AlTaO4 (#88) by GGA-PBEsol -> volume of the unit cell (24 atoms) 229.5 Å³